DFT results

Calculations on cubic BaSrTlTaO$_6$ [F-43m, no. 216] with r2SCAN (remark: doubtful: the cell and its end members may not have kept one structure) yield an energy relative to the composition-weighted average of Sr$_2$TlTaO$_6$ and Ba$_2$TlTaO$_6$ in their Fm-3m forms of 3.066 meV atom⁻¹.